DFT-r2SCAN predicts that tetragonal LaNi2PSn [P4/nmm] (remark: metallic, and in good metals electrons carry most of the heat) has a transverse acoustic velocity of 2.18 km s⁻¹, a Debye-averaged speed of sound of 2.45 km s⁻¹, a Debye characteristic temperature of 278 K and a κ_min of 0.72 W/m·K.